{"compound": "Cm3CdO4", "space_group": "R-3m", "method": "DFT-PBEsol", "remark": "doubtful", "density of states within about 0.4 eV of the Fermi level [states/eV per atom]": 0.570}
{"compound": "Li2BaSiSSe3", "space_group": "Cm", "system": "point defect Br_Se (site 1 of 2), 1/12 substitution", "method": "revTPSS", "net spin moment of the cell [μB]": 1, "largest spin moment on one atom [μB]": 0.263}